DFT results

Within PET-MAD-S 1.6 (machine-learned potential), hexagonal BaBPF10 (P-62m) is found to have a unit cell volume of 577.8 Å³ and a number of atoms in the cell of 39.
Ti2WRh3 (P4/mmm) was studied in GGA-PBEsol, where its unit cell volume equals 86.31 Å³ and its number of atoms in the cell equals 6.
tetragonal Ti2V2Co (I4/mmm) was studied in r²SCAN, where its unit cell volume equals 139.1 Å³ and its number of formula units Z equals 2.
CdZn5S6 (P-4m2) was studied in r²SCAN, where its unit cell volume (Z = 1) equals 245.4 Å³.
Within PET-OMat-S (machine-learned potential), Ag4SnSb (P4/mmm) is found to have a unit cell volume of 124.2 Å³ and a number of atoms in the cell of 6.
Within LAK, K2PtS2 (Immm) is found to have a unit cell volume of 245.0 Å³, a number of atoms in the cell of 10 and a volume per atom of 24.50 Å³.
Within r²SCANh, Ag2SiS3 (P21/c) is found to have a unit cell volume of 517.2 Å³, a number of formula units Z of 4 and a volume per atom of 21.55 Å³.
orthorhombic LiNi3O4 (Cmmm) was studied in r²SCAN+U, where its unit cell volume (16 atoms) equals 141.0 Å³.
Within r²SCAN, Sr2WRe2O12 (Pba2) is found to have a unit cell volume (Z = 4) of 1348 Å³ and a volume per atom of 19.83 Å³.
Within r²SCAN, CsBaSrReO6 (Pc) is found to have a unit cell volume (20 atoms) of 325.0 Å³ and a volume per atom of 16.25 Å³.
ilmenite TiFeO3 was studied in MACE-MPA-0 (machine-learned potential), where its unit cell volume (hexagonal axes) equals 331.7 Å³ and its number of formula units Z equals 6.
tetragonal Sc7BiO4Se8 (I4mm) was studied in SevenNet-l3i5 (machine-learned potential), where its unit cell volume equals 801.6 Å³, its number of formula units Z equals 2 and its volume per atom equals 20.04 Å³.